Calculated properties

Formula, Space group, Theory, Result
lithium phosphinate, C2/m, r2SCAN+rVV10, unit cell volume (24 atoms) 292.1 Å³
Ni5SbSe2, I4/mmm, r2SCAN+rVV10, volume of the conventional unit cell 243.7 Å³; number of atoms in the cell 16
silicon monoarsenide, R-3m, r2SCAN+rVV10, "cell volume V (hexagonal axes, 12 atoms) 273.2 Å³"
W5Ga2C4, P-6m2, r2SCAN, unit cell volume (11 atoms) 132.9 Å³; volume per atom 12.08 Å³
Pb2Ti5O12, P2_1/m, r2SCAN+U+rVV10, conventional cell volume 759.6 Å³; number of atoms in the cell 38
fluorite-type barium dichloride, -, PET-OMAD-S+D3(BJ) (machine-learned potential), unit cell volume 367.9 Å³; number of formula units Z 4
ScHfTaO6, P4_2nm, r2SCAN+rVV10, unit-cell volume (18 atoms) 216.0 Å³
Tl4SnSe8, R3m, SCAN+rVV10, "unit cell volume (hexagonal axes, 39 atoms) 1119 Å³; volume per atom 28.71 Å³"
CaBiO2Cl, I4mm, r2SCAN, unit cell volume (Z = 2) 186.8 Å³
ZnCd2Hg2Se2Te3, Cm, PBEsol, cell volume V 612.3 Å³; number of atoms in the cell 20
TaNb2Si6, C222, PBE, cell volume V 265.0 Å³; number of atoms in the cell 18
Hf3Pb2B4, P-6m2, r2SCAN, cell volume V (Z = 1) 138.7 Å³
ordered CdS0.5Se0.5, P6_3mc, Stillinger-Weber (force field), cell volume (8 atoms) 209.8 Å³
Nb2NiIr5, Amm2, r2SCAN, conventional cell volume (16 atoms) 231.4 Å³; volume per atom 14.46 Å³
SrPbZr2O6, I4mm, PBE, volume of the unit cell (20 atoms) 296.4 Å³; volume per atom 14.82 Å³
KTaN2, R-3m, r2SCAN, unit-cell volume (hexagonal axes) 164.2 Å³; number of formula units Z 3
Sb3N5, Cmcm, SevenNet-l3i5 (machine-learned potential), conventional cell volume 451.2 Å³; number of atoms in the cell 32
β-zirconium chloronitride, -, SevenNet-0+D3(BJ) (machine-learned potential), cell volume (hexagonal axes) 314.4 Å³; number of formula units Z 6
WTe3Se8, R-3m, r2SCAN+rVV10, "unit cell volume (hexagonal axes, 36 atoms) 981.2 Å³; volume per atom 27.25 Å³"
TaGe, P6_3/mmc, SevenNet-l3i5 (machine-learned potential), cell volume 86.40 Å³; number of atoms in the cell 4
K4Si23 clathrate, -, rVV10, unit-cell volume (54 atoms) 1119 Å³
Ta4C3Si, Pmm2, TPSS, conventional cell volume 103.7 Å³; number of formula units Z 1
C15 GdPt2, -, r2SCAN+D4, volume of the conventional unit cell (24 atoms) 448.3 Å³; volume per atom 18.68 Å³
GdSc22CrTe12S24, Pmm2, r2SCAN+rVV10, unit-cell volume 1490 Å³; number of atoms in the cell 60